When Pr3(BO3)2Cl3 (P63/m) is calculated with hybrid DFT (HSE06) (remark: 4f levels left out), the theoretical least direct gap is 6.36 eV.
We ran DFT (r2SCAN) on SrAs$_{2}$O$_{6}$ (P$\bar{3}$1m, trigonal) and found that its bulk over shear modulus is 1.91, its longitudinal sound speed is 6.57 km/s, its transverse sound speed is 3.65 km/s, its mean sound speed is 4.06 km/s, its Debye temperature is 522 K and its minimum lattice thermal conductivity is 1.4 W/(m K).
We ran r2SCAN+rVV10 on CsNCl (P21/c) and found that its electron density of states mass is 18 m_e, its effective density of conduction states at 300 K is 2e+21 per cm³, its distance to the next conduction band is 0.00 eV, its hole mass is 2.4 m_e, its hole density of states mass is 12 m_e and its effective density of valence states at 300 K is 1.1e+21 per cm³.
We ran r2SCAN and r2SCAN+rVV10 on Ag$_{2}$ZnSiTe$_{4}$ (I$\bar{4}$, tetragonal) and found that its largest Pockels coefficient is 6.37 pm/V, its largest n3r is 180 pm/V and its largest n3r over the permittivity along the field is 16.1 pm/V.